Computed values

According to DFT-r2SCAN, ScMoO3 (space group P-1) has a shear modulus of 75 GPa and a Young's modulus of 199 GPa. At the r²SCAN shifted to the HSE06 gap level, Al2(SeO4)3 (space group R-3) shows an onset of direct absorption at 1 per μm of 6.33 eV, a theoretical onset above band gap of 0.64 eV, an onset of direct absorption at 10 per μm of 6.73 eV, a direct absorption at 589 nm of 0.00 per μm and an efficiency of an ideal solar cell 0.5 μm thick by direct absorption of 0.0 %.